| crystal | space group | system | method | remark | mean distance from the doped site to its 4 nearest neighbours [Å] |
|---|---|---|---|---|---|
| Hg2Zn3Se5 | Cm | gallium atom occupying a zinc lattice site (Ga_Zn) (site 1 of 3), 1 in 9 | DFT-r2SCAN | doubtful: the k-mesh, or the interpolation on it, may be too coarse | 2.532 |